Within HSE06 hybrid DFT, BiAgTe₂ [R3̄m] (initial symmetry R3̄m) (remark: doubtful: it includes the strain energy of another functional's geometry) is found to have an energy of formation of -0.18 eV per atom.
Within SevenNet-l3i5 (machine-learned potential), GaZn₂LiO₄ [I4̄2m] is found to have an energy of formation of -1.73 eV per atom.
Within r2SCAN meta-GGA, SnGa₆AgCa₂ [P4̄m2] is found to have an energy of formation of -0.38 eV per atom.
MoIn₂O₃ [P1] was studied in r2SCAN meta-GGA, where its energy of formation equals -1.51 eV per atom.
Within revPBE, fluorite-type LuH2 [Fm-3m] is found to have an energy of formation of -0.57 eV per atom. As measured, it has a formation enthalpy of -49.5 kcal/mol (from dissociation pressures).
Tl₃PO₄ [P6₃] was studied in DFT (PBEsol), where its energy of formation equals -1.54 eV per atom.
CoScSi [Pnma] was studied in r2SCAN meta-GGA, where its energy of formation equals -0.78 eV per atom.
Within r2SCAN meta-GGA, Li2TlSb [Fm-3m] is found to have an energy of formation of -0.47 eV per atom.
ordered Ta₁.₅Nb₀.₅Mo [I4/mmm] (I4/mmm atomic arrangement with 56% mixed pairs) was studied in DFT (PBEsol), where its energy of formation equals -0.12 eV per atom.
AuPd₅Sr₈ [I4̄] was studied in r2SCAN meta-GGA, where its energy of formation equals -0.54 eV per atom.
Within r2SCAN meta-GGA, ordered FrBr₀.₂Cl₀.₂I₀.₆ [Cm] is found to have an energy of formation of -1.93 eV per atom.
Within r2SCAN meta-GGA, CuNi₂Sr [R3m] is found to have an energy of formation of -0.03 eV per atom.